Simulation summary

wurtzite BeTe (P63mc) | DFT-r2SCAN | mass density: 5.01 g/cm³ | energy relative to competing phases: 6 meV atom⁻¹ | cohesion energy: 3.49 eV atom⁻¹ [measured: BeTe (F-43m): density = 5.09 g/cm³, cohesive energy = 661 kJ/mol (heats of formation)]
YAlSe3 (Pm) | r2SCAN+rVV10 | mass density: 4.22 g/cm³ | energy relative to competing phases: 25 meV atom⁻¹ | cohesion energy: 4.81 eV atom⁻¹
Na3BiO4 (P2/c) | DFT-r2SCAN | mass density: 5.51 g/cm³ | energy relative to competing phases: -73 meV atom⁻¹ | cohesion energy: 3.63 eV atom⁻¹
Sn3Te (P4/mmm) | DFT-PBEsol | mass density: 6.888 g/cm³ | ⟨dNN⟩: 3.065 Å | lattice constant a: 4.335 Å | lattice constant c: 6.207 Å | mean interatomic distance between tellurium and its 6 nearest neighbouring atoms: 3.078 Å